Simulation summary

We ran r²SCAN+rVV10 on cubic Sr4GeP4 (space group P-43n) and found that its net spin moment is 0.00 Bohr magnetons per atom.